DFT results

[r2SCAN] NdZnSbO (P4/nmm): unit cell volume (8 atoms) = 166.3 Å³
[HSE06] trigonal Li2Mg3Be12SiN12 (P-31m): unit cell volume = 211.8 Å³, number of atoms in the cell = 30
[r2SCAN+U] monoclinic SrCo(PO4)2 (C2/m): unit cell volume = 285.6 Å³, number of atoms in the cell = 24
[PET-MAD-S 1.6 (machine-learned potential)] orthorhombic Al4NP2As (Pmm2): unit cell volume = 143.7 Å³, number of atoms in the cell = 8
[r2SCAN] hexagonal Ti6PdSe2 (P-62m): unit cell volume = 146.0 Å³, number of atoms in the cell = 9
[r2SCAN] orthorhombic Ga4AlP2N2Sb (Imm2): unit cell volume = 346.9 Å³, number of atoms in the cell = 20, volume per atom = 17.35 Å³
[r2SCAN+rVV10] tetragonal K2GdAlSe4 (I-42m): unit cell volume = 437.6 Å³, number of formula units Z = 2
[MACE-MPA-0 (machine-learned potential)] tetragonal SrRhNiSb2 (P4/nmm): unit cell volume = 217.1 Å³, number of formula units Z = 2
[PBE+D3(BJ)] orthorhombic InVP2Cl2 (Amm2): unit cell volume = 282.9 Å³, number of atoms in the cell = 12, volume per atom = 23.58 Å³
[PBEsol] tetragonal PdAgZnAl (P4/nmm): unit cell volume = 117.6 Å³, number of formula units Z = 2, volume per atom = 14.70 Å³
[r2SCAN] orthorhombic Ba2Nb2O5 (Cmcm): unit cell volume (144 atoms) = 2174 Å³
[r2SCAN+rVV10] cubic Mn3ZnO4 (P-43m) (remark: not the ground state): unit cell volume = 103.2 Å³, number of formula units Z = 1